Compound & Symmetry & System & Functional & Remark & Result \\
\hline
Ba$_4$Nb$_2$O$_9$ & P6$_3$/m, no. 176 & vacancy on the O sublattice (V$_\text{O}$), on the 12i (0.11, 0.36, 0.61) site & DD-RSH-CAM & - & ε(1−/2−) − E$_v$ 6.19 eV; E$_c$ − ε(1−/2−) 0.55 eV \\
pirquitasite (AZTS) & I$\bar{4}$, no. 82 & Sb substitutional on Sn (Sb$_\text{Sn}$) & DFT-HSE06 & - & ε(1+/0) − E$_v$ 1.19 eV; E$_c$ − ε(1+/0) 0.44 eV; ε(0/1−) − E$_v$ 1.58 eV; E$_c$ − ε(0/1−) 0.05 eV \\
AgSnO(AsO4) & C2/c & Mn on Sn's site & DFT-HSE06 & further charges may be stable & ε(0/1−) − E$_v$ 0.70 eV; E$_c$ − ε(0/1−) 1.60 eV \\
Ca2SnO4 & Imma & Sn vacancy & r²SCAN with HSE06 band edges & further charges may be stable & ε(1−/2−) − E$_v$ 1.77 eV; E$_c$ − ε(1−/2−) 1.96 eV; ε(2−/3−) − E$_v$ 2.18 eV; E$_c$ − ε(2−/3−) 1.56 eV; ε(3−/4−) − E$_v$ 2.67 eV; E$_c$ − ε(3−/4−) 1.07 eV \\
ZnSiAsP & I2$_1$2$_1$2$_1$, no. 24 & Nd substitutional on Zn (Nd$_\text{Zn}$) & DFT-HSE06 & 4f levels left out & ε(1+/0) − E$_v$ 1.62 eV; E$_c$ − ε(1+/0) 0.20 eV; ε(0/1−) − E$_v$ 1.67 eV; E$_c$ − ε(0/1−) 0.15 eV \\
non-crystalline Hf$_{33.33}$O$_{66.67}$ & - & Ca interstitial (Ca$_\text{i}$), site-averaged & DFT-r2SCAN & the same calculation in HSE06 failed its lab check; a learned potential made the glass & ε(2+/1+) − E$_v$ 3.63 eV; ε(1+/0) − E$_v$ 3.80 eV; ε(2+/0) − E$_v$ 3.71 eV \\
SrMg$_3$TiN$_4$ & I4$_1$/a, no. 88 & antisite Mg on the Sr sublattice (Mg$_\text{Sr}$) & DD-RSH-CAM & - & ε(1+/0) − E$_v$ 0.59 eV; E$_c$ − ε(1+/0) 3.48 eV; ε(0/1−) − E$_v$ 3.70 eV; E$_c$ − ε(0/1−) 0.37 eV; ε(1−/2−) − E$_v$ 3.93 eV; E$_c$ − ε(1−/2−) 0.14 eV \\
double perovskite lanthanum magnesium titanate & - & Nb substitutional on Ti (Nb$_\text{Ti}$) & DFT-HSE06 & further charges may be stable & ε(1+/0) − E$_v$ 4.09 eV; E$_c$ − ε(1+/0) 0.85 eV \\
beta-Si3N4 & P63/m & O on N's site next to P on Si's site & PBE0 & - & ε(2+/0) − E$_v$ 2.18 eV; ε(0/2−) − E$_v$ 4.91 eV \\
Zn$_2$Ge$_2$AsP$_3$ & C2, no. 5 & H interstitial (H$_\text{i}$) & r²SCAN with HSE06 band edges & - & ε(1+/1−) − E$_v$ 1.10 eV; E$_c$ − ε(1+/1−) 0.70 eV \\
HfSnS$_3$ & Pnma, no. 62 & antisite Sn on the S sublattice (Sn$_\text{S}$), 4c site (0.17, 0.25, 0.49) & DFT-HSE06 & further charges may be stable & ε(1+/0) − E$_v$ 1.08 eV; E$_c$ − ε(1+/0) 0.59 eV; ε(0/1−) − E$_v$ 1.13 eV; E$_c$ − ε(0/1−) 0.54 eV; ε(1−/2−) − E$_v$ 1.34 eV; E$_c$ − ε(1−/2−) 0.33 eV \\
KNbS$_2$ & P6$_3$/mmc, no. 194 & F substitutional on S (F$_\text{S}$) & DFT-HSE06 & - & ε(1+/0) − E$_v$ 0.39 eV; E$_c$ − ε(1+/0) 0.89 eV; ε(0/1−) − E$_v$ 0.97 eV; E$_c$ − ε(0/1−) 0.32 eV; ε(1−/2−) − E$_v$ 1.26 eV; E$_c$ − ε(1−/2−) 0.02 eV \\
orthorhombic silicon(IV) sulfide & Ibam, no. 72 & vacancy on the S sublattice (V$_\text{S}$) & DFT-HSE06 & - & ε(1+/0) − E$_v$ 0.05 eV; E$_c$ − ε(1+/0) 3.79 eV; ε(0/1−) − E$_v$ 3.60 eV; E$_c$ − ε(0/1−) 0.24 eV \\
sodium zinc orthophosphate & P2$_1$/c, no. 14 & vacancy on the O sublattice (V$_\text{O}$), on the 4e position, fractional coordinates 0.31, 0.64, 0.09 & r²SCAN with HSE06 band edges & further charges may be stable & ε(2+/0) − E$_v$ 2.40 eV; E$_c$ − ε(2+/0) 3.47 eV \\
HT-clinoenstatite magnesium metasilicate & - & F substitutional on O (F$_\text{O}$), at (0.12, 0.25, 0.16), Wyckoff 8f & DFT-HSE06 & - & ε(1+/1−) − E$_v$ 5.57 eV; E$_c$ − ε(1+/1−) 1.01 eV \\
alpha-aluminum(III) oxide & R$\bar{3}$c, no. 167 & Ru interstitial (Ru$_\text{i}$) & DFT-HSE06 & further charges may be stable & ε(1+/0) − E$_v$ 6.29 eV; E$_c$ − ε(1+/0) 1.81 eV; ε(0/2−) − E$_v$ 6.56 eV; E$_c$ − ε(0/2−) 1.54 eV; ε(2−/4−) − E$_v$ 8.02 eV; E$_c$ − ε(2−/4−) 0.07 eV \\
Rb2Hg2SnTe4 & C2/m & Sn on Hg's site & DFT-HSE06 & further charges may be stable & ε(2+/0) − E$_v$ 0.25 eV; E$_c$ − ε(2+/0) 0.50 eV \\
ε-Bi2O3 & Pccn & Bi vacancy & DFT-HSE06 & - & ε(3+/2+) − E$_v$ 0.54 eV; E$_c$ − ε(3+/2+) 2.73 eV; ε(2+/1+) − E$_v$ 0.70 eV; E$_c$ − ε(2+/1+) 2.57 eV; ε(1+/0) − E$_v$ 1.20 eV; E$_c$ − ε(1+/0) 2.07 eV \\
ordered Ge$_{0.125}$Si$_{0.875}$ & P$\bar{4}$3m, no. 215 & As substitutional on Ge (As$_\text{Ge}$) & r²SCAN with HSE06 band edges & - & ε(1+/0) − E$_v$ 0.94 eV; E$_c$ − ε(1+/0) 0.03 eV \\
ordered Mg$_{0.25}$Cd$_{0.75}$Te & I$\bar{4}$2m, no. 121 & interstitial Cd (Cd$_\text{i}$) & DFT-HSE06 & further charges may be stable & ε(2+/1+) − E$_v$ 1.55 eV; E$_c$ − ε(2+/1+) 0.46 eV; ε(1+/0) − E$_v$ 1.74 eV; E$_c$ − ε(1+/0) 0.27 eV \\
double perovskite Sr$_2$NdTaO$_6$ & - & antisite Ta on the Nd sublattice (Ta$_\text{Nd}$) & r²SCAN with HSE06 band edges & 4f levels left out & ε(2+/1+) − E$_v$ 4.46 eV; E$_c$ − ε(2+/1+) 0.82 eV \\
HgCd$_2$Te$_3$ & Cmc2$_1$, no. 36 & vacancy on the Cd sublattice (V$_\text{Cd}$) & DFT-HSE06 & further charges may be stable & ε(2+/0) − E$_v$ 0.20 eV; E$_c$ − ε(2+/0) 0.87 eV; ε(0/2−) − E$_v$ 0.44 eV; E$_c$ − ε(0/2−) 0.62 eV \\
Cu$_2$ScGaO$_4$ & P$\bar{3}$m1, no. 164 & N substitutional on O (N$_\text{O}$), 2d site at (1/3, 2/3, 0.42) & r²SCAN with HSE06 band edges & further charges may be stable & ε(0/1−) − E$_v$ 0.59 eV; E$_c$ − ε(0/1−) 1.93 eV \\
Sm$_3$Au$_3$Bi$_4$ & I$\bar{4}$3d, no. 220 & Te substitutional on Bi (Te$_\text{Bi}$) & DFT-HSE06 & 4f levels left out & ε(1+/0) − E$_v$ 0.77 eV; E$_c$ − ε(1+/0) 0.00 eV \\
Be$_2$Sn$_2$As$_3$P & C2, no. 5 & H interstitial (H$_\text{i}$) & r²SCAN with HSE06 band edges & - & ε(1+/1−) − E$_v$ 0.87 eV; E$_c$ − ε(1+/1−) 0.49 eV \\
C$_9$H$_{10}$N$_4$S$_2$ & P$\bar{1}$, no. 2 & vacancy on the H sublattice (V$_\text{H}$), on the 2i (0.13, 0.06, 0.0) site & DD-RSH-CAM & - & ε(1+/0) − E$_v$ 0.98 eV; E$_c$ − ε(1+/0) 4.91 eV; ε(0/1−) − E$_v$ 4.25 eV; E$_c$ − ε(0/1−) 1.64 eV \\
ordered Mg$_{0.25}$Hg$_{0.75}$Se & P$\bar{4}$3m, no. 215 & vacancy on the Mg sublattice (V$_\text{Mg}$) & r²SCAN+rVV10 with HSE06 band edges & further charges may be stable & ε(4+/2+) − E$_v$ 0.12 eV; E$_c$ − ε(4+/2+) 0.65 eV; ε(2+/0) − E$_v$ 0.40 eV; E$_c$ − ε(2+/0) 0.37 eV; ε(0/2−) − E$_v$ 0.46 eV; E$_c$ − ε(0/2−) 0.30 eV \\
CaGa$_2$As$_2$ & R$\bar{3}$m, no. 166 & Te substitutional on As (Te$_\text{As}$) & r²SCAN with HSE06 band edges & - & ε(1+/0) − E$_v$ 0.39 eV; E$_c$ − ε(1+/0) 0.01 eV \\
ordered In$_{0.25}$Ga$_{0.75}$N & P$\bar{4}$3m, no. 215 & interstitial Ga (Ga$_\text{i}$) & DFT-HSE06 & further charges may be stable & ε(3+/2+) − E$_v$ 1.99 eV; E$_c$ − ε(3+/2+) 0.15 eV; ε(2+/1+) − E$_v$ 2.08 eV; E$_c$ − ε(2+/1+) 0.07 eV; ε(1+/0) − E$_v$ 2.13 eV; E$_c$ − ε(1+/0) 0.02 eV \\
double perovskite Sr$_2$ZnMoO$_6$ & I4/m, no. 87 & H interstitial (H$_\text{i}$) & r²SCAN with HSE06 band edges & further charges may be stable & ε(1+/0) − E$_v$ 3.05 eV; E$_c$ − ε(1+/0) 0.59 eV \\
In7GaP8 & F-43m & P on Ga's site & r²SCAN+rVV10 with HSE06 band edges & further charges may be stable & ε(2+/1+) − E$_v$ 0.63 eV; E$_c$ − ε(2+/1+) 0.77 eV; ε(1+/0) − E$_v$ 0.85 eV; E$_c$ − ε(1+/0) 0.56 eV \\
diyttrium tricarbonate & I2$_1$3, no. 199 & Ca substitutional on Y (Ca$_\text{Y}$) & r²SCAN with HSE06 band edges & further charges may be stable & ε(0/1−) − E$_v$ 2.18 eV; E$_c$ − ε(0/1−) 5.55 eV \\